Computed values

We ran PBEsol+DMFT on HfNiAl5 (P4/mmm) and found that its computed energy band gap is 0.0 eV.

When C18H15BrF3NO (P1) is calculated with HSE06, the computed energy band gap is 4.5 eV.

We ran evGW0@r²SCAN on orthorhombic Cd2HgMgS4 (Pmm2) and found that its computed energy band gap is 2.1 eV.

We ran HSE06 on tetragonal W2NbAl5 (I4/mmm) and found that its computed energy band gap is 0.0 eV.

We ran evGW0@r²SCAN on monoclinic CdAl2GeSbAs3 (Cm) and found that its computed energy band gap is 1.5 eV.

We ran HSE06 on tetragonal Sr2CaSnO (P4/mmm) and found that its computed energy band gap is 0.0 eV.

We ran r2SCAN on monoclinic NaYO2 (C2/c) and found that its computed energy band gap is 5.1 eV.

When orthorhombic Be4H7Br (Pmn21) is calculated with HSE06, the computed energy band gap is 6.4 eV.

We ran HISS on tetragonal HfRu5Si4 (P4/mmm) and found that its computed energy band gap is 0.0 eV.

In experiments on La2SiO5 (P21/c), the optical gap is 4.94 eV (undoped, indirect-allowed Tauc plot, diffuse reflectance). We ran HSE06 on La2SiO5 (C2/c) and found that its computed energy band gap is 6.3 eV.

When Ti5Ta (Cm) is calculated with r2SCAN, the computed energy band gap is 0.0 eV.

We ran r2SCAN on Ba3Be4Si4B4O21 (Pc) and found that its computed energy band gap is 6.8 eV.

When a (100)-oriented surface of tetragonal Rh8In (I4/mmm) (8.1 Å thick) is calculated with r2SCAN, the computed energy band gap is 0.0 eV.

We ran HSE06 on K2CoV2O7 (P-421m) and found that its computed energy band gap is 3.6 eV.

We ran HSE06 on monoclinic CsMgAlTe3 (C2/c) and found that its computed energy band gap is 2.9 eV.

When Cr5Pb (Cmmm) is calculated with BLYP, the computed energy band gap is 0.0 eV.